| Formula | Space group | Method | Shortest Se nearest-neighbour distance [angstrom] | Distance from selenium to the furthest atom in its first coordination sphere [angstrom] |
|---|---|---|---|---|
| CdCu2GeSe2Te2 | C2, No. 5 | HSE06 | 2.406 | 2.683 |